## Li2FCl (space group P3m1)
DFT-PBE results
volume of the conventional unit cell: 62.19 Å³
number of atoms in the cell: 4
volume per atom: 15.55 Å³

## phenacite-type dilithium molybdate
BLYP results
volume of the conventional unit cell (hexagonal axes, Z = 18): 1803 Å³